Simulation summary

r2SCAN+rVV10 predicts that Hf2Ti3N4 in P-3m1 has a volume of the conventional unit cell (9 atoms) of 102.5 Å³.
DFT-PBE gives barium bismuth tantalum oxide (Ba2BiTaO6) in R-3 a volume of the conventional unit cell (hexagonal axes) of 483.9 Å³ and a number of atoms in the cell of 30.
PET-OMat-S (machine-learned potential) gives Ti2WRu3 in P4/mmm a volume of the conventional unit cell of 88.32 Å³ and a number of formula units Z of 1.
MACE-MPA-0 (machine-learned potential) gives B6 Bi1 P3 Sb2 in P3m1 a volume of the conventional unit cell of 184.5 Å³ and a number of atoms in the cell of 12.